Simulation summary

orthorhombic Na<sub>2</sub>AgCdCl<sub>5</sub> (space group #36) by r2SCAN+rVV10 shifted to the HSE06 gap -> refractive index at 589 nm (along a) 1.76, refractive index at 589 nm (along b) 1.81, refractive index at 589 nm (along c) 1.78
monoclinic AgHf(BO<sub>3</sub>)<sub>2</sub> (space group #15) by r2SCAN shifted to the HSE06 gap -> refractive index at 589 nm (at 24° from c) 1.37, refractive index at 589 nm (along b) 2.35, refractive index at 589 nm (at 43° from a) 2.67
monoclinic C<sub>14</sub>H<sub>16</sub>O<sub>8</sub>S (space group #4) by r2SCAN+rVV10 shifted to the HSE06 gap -> refractive index at 589 nm (at 38° from a) 1.64, refractive index at 589 nm (along b) 1.70, refractive index at 589 nm (at 27° from c) 1.73
tetragonal NH₄AlCl₄ (space group I4₁/a, tetragonal) by r2SCAN+rVV10 shifted to the HSE06 gap -> refractive index at 589 nm (across c) 1.62, refractive index at 589 nm (along c) 1.64
monoclinic RbTiI<sub>3</sub> (space group #12) by r2SCAN+U+rVV10 shifted to the HSE06 gap -> refractive index at 589 nm (at 18° from a) 2.02, refractive index at 589 nm (at 8° from b) 2.03, refractive index at 589 nm (at 6° from c) 2.17
monoclinic NaInP<sub>2</sub>O<sub>7</sub> (space group #14) by r2SCAN shifted to the HSE06 gap -> refractive index at 589 nm (at 11° from a) 1.60, refractive index at 589 nm (along b) 1.62, refractive index at 589 nm (at 11° from c) 1.62
orthorhombic RaSrTa<sub>2</sub>O<sub>7</sub> (space group #71) by r2SCAN shifted to the HSE06 gap -> refractive index at 589 nm (along a) 2.05, refractive index at 589 nm (along b) 2.06, refractive index at 589 nm (along c) 2.08
CaInPuCl6 (space group P-31c) by r2SCAN+rVV10 shifted to the HSE06 gap -> refractive index at 589 nm (across c) 1.77, refractive index at 589 nm (along c) 1.74
monoclinic CdRuO<sub>4</sub> (space group #13) by r2SCAN shifted to the HSE06 gap -> refractive index at 589 nm (at 6° from b) 2.68, refractive index at 589 nm (at 4° from a) 2.81, refractive index at 589 nm (nearly perpendicular to the ab plane) 4.33
HoYGeI2 (space group P3m1) by r2SCAN+rVV10 shifted to the HSE06 gap -> refractive index at 589 nm (across c) 2.65, refractive index at 589 nm (along c) 3.23
Au2TlP (space group I-42d) by r2SCAN+rVV10 shifted to the HSE06 gap -> refractive index at 589 nm (across c) 4.45, refractive index at 589 nm (along c) 3.26
Tl4Sc3NpSe8 (space group R-3m) by r2SCAN+rVV10 shifted to the HSE06 gap -> refractive index at 589 nm (across c) 2.74, refractive index at 589 nm (along c) 3.42